Cs10Te4Se (I4/m) by r2SCAN+rVV10 => electric field gradient (EFG) Vzz at tellurium nuclei 0.44 ×10²¹ V/m², η of the EFG at Te 0.89, electric field gradient (EFG) Vzz at selenium nuclei 0.058 ×10²¹ V/m², η of the EFG at Se 0.00